First-principles data

Calculations on monoclinic ZrSrSi2O7 [#5] with r2SCAN yield a largest shear thickness coupling k2 of 5.9 %, a largest clamped film e31f of 1.09 C/m² and a largest harvesting figure of 9.3 GPa.